{"compound": "niobium tetratelluride", "space_group": "P4/mcc, tetragonal", "method": "HSE", "unit cell volume [Å³]": 294.1, "number of formula units Z": 2}
{"compound": "Li₃InGe", "space_group": "R3m, rhombohedral", "method": "r2SCAN+rVV10", "unit cell volume (hexagonal axes, 15 atoms) [Å³]": 255.6}
{"compound": "Sn3Ge4C", "space_group": "P-43m", "method": "GGA-PBEsol", "unit cell volume (Z = 1) [Å³]": 189.0}
{"compound": "Pb₃SnSe₄", "space_group": "P4/mmm, tetragonal", "method": "GGA-PBE", "unit cell volume [Å³]": 235.9, "number of formula units Z": 1}
{"compound": "LiNi₃O₄", "space_group": "C2/m, monoclinic", "method": "r2SCAN+U+rVV10", "unit cell volume [Å³]": 279.7, "number of formula units Z": 4, "volume per atom [Å³]": 8.740}
{"compound": "ScTaPd₆", "space_group": "P4/mmm, tetragonal", "method": "PET-OMat-S (machine-learned potential)", "unit cell volume [Å³]": 126.2, "number of formula units Z": 1}
{"compound": "Na2CrReO6", "space_group": "C2/m", "method": "r2SCAN+U", "unit cell volume [Å³]": 214.4, "number of atoms in the cell": 20, "volume per atom [Å³]": 10.72}
{"compound": "Ag₅AuCu₂", "space_group": "I4/mmm, tetragonal", "method": "r2SCAN+SOC", "unit cell volume [Å³]": 254.0, "number of formula units Z": 2}
{"compound": "ZrSiC2", "space_group": "P63mc", "method": "TPSS", "unit cell volume [Å³]": 106.9, "number of atoms in the cell": 8}
{"compound": "gallium mononitride", "space_group": "P4₂/mnm, tetragonal", "method": "PET-MAD-S 1.6 (machine-learned potential)", "unit cell volume [Å³]": 95.00, "number of atoms in the cell": 8, "volume per atom [Å³]": 11.88}
{"compound": "hafnium(IV) oxide", "space_group": "P3̄m1, trigonal", "method": "LDA", "unit cell volume (3 atoms) [Å³]": 39.78}
{"compound": "Ca₂SbBr", "space_group": "P4/mmm, tetragonal", "method": "MACE-MPA-0 (machine-learned potential)", "unit cell volume (4 atoms) [Å³]": 124.5, "volume per atom [Å³]": 31.14}
{"compound": "MnCoSb₂", "space_group": "P3̄m1, trigonal", "method": "r2SCAN+rVV10", "unit cell volume (4 atoms) [Å³]": 74.84, "volume per atom [Å³]": 18.71}
{"compound": "ordered InP₀.₆As₀.₄", "space_group": "Imm2, orthorhombic", "method": "PET-MAD-S 1.6+D3(BJ) (machine-learned potential)", "unit cell volume (20 atoms) [Å³]": 527.6}
{"compound": "Ca₃Zn₆As₃Bi₂P", "space_group": "P31m, trigonal", "method": "PET-OMat-S (machine-learned potential)", "unit cell volume (Z = 1) [Å³]": 349.2}
{"compound": "Ag₄Sn₂Se₃STe₂", "space_group": "P1, triclinic", "method": "GGA-PBEsol", "unit cell volume [Å³]": 336.4, "number of formula units Z": 1}
{"compound": "hexagonal InGaO₃", "space_group": "P6₃/mmc, hexagonal", "method": "r²SCAN", "unit cell volume [Å³]": 115.4, "number of formula units Z": 2, "volume per atom [Å³]": 11.54}
{"compound": "PrZn₂Ge₂", "space_group": "I4/mmm, tetragonal", "method": "r²SCAN", "unit cell volume (Z = 2) [Å³]": 194.8}
{"compound": "Ag₂CaSnSe₄", "space_group": "I4̄2m, tetragonal", "method": "HISS", "unit cell volume (Z = 2) [Å³]": 469.6}
{"compound": "Ag₂B₂TeS₂Se", "space_group": "C2, monoclinic", "method": "TPSS", "unit cell volume [Å³]": 295.2, "number of formula units Z": 2, "volume per atom [Å³]": 18.45}
{"compound": "Hf₂TaC", "space_group": "P4/nmm, tetragonal", "method": "r²SCAN", "unit cell volume (Z = 2) [Å³]": 131.7}
{"compound": "ordered In₁.₅Ga₀.₅NSb", "space_group": "C2/m, monoclinic", "method": "LDA", "unit cell volume (16 atoms) [Å³]": 308.5}
{"compound": "FeP2O6", "space_group": "C2/c", "method": "r2SCAN+U", "unit cell volume [Å³]": 877.7, "number of formula units Z": 8}
{"compound": "FrLa(CO3)2", "space_group": "C2/c", "method": "r²SCAN", "unit cell volume (Z = 4) [Å³]": 647.6}
{"compound": "CoCu", "space_group": "P6̄m2, hexagonal", "method": "GGA-PBEsol", "unit cell volume (2 atoms) [Å³]": 21.82}
{"compound": "CeZr3O8", "space_group": "Pm-3m", "method": "GGA-PBEsol", "unit cell volume [Å³]": 136.5, "number of formula units Z": 1}
{"compound": "Ag2BrCl3", "space_group": "Pm", "method": "rVV10", "unit cell volume [Å³]": 151.8, "number of formula units Z": 1}
{"compound": "Sb₃GaSe₂S₂Te₂", "space_group": "Cm, monoclinic", "method": "LDA", "unit cell volume (Z = 2) [Å³]": 528.6}
{"compound": "GdAu2", "space_group": "I4/mmm", "method": "r²SCAN", "unit cell volume [Å³]": 128.5, "number of formula units Z": 2}
{"compound": "CsSc₂InSe₄", "space_group": "R3̄m, rhombohedral", "method": "r2SCAN+rVV10", "unit cell volume (hexagonal axes) [Å³]": 643.7, "number of formula units Z": 3}
{"compound": "CaBiO₂Cl", "space_group": "P2₁/m, monoclinic", "method": "r2SCAN+rVV10", "unit cell volume [Å³]": 194.1, "number of atoms in the cell": 10}
{"compound": "Au₃Mg", "space_group": "I4/mmm, tetragonal", "method": "OFR2", "unit cell volume (8 atoms) [Å³]": 135.5, "volume per atom [Å³]": 16.94}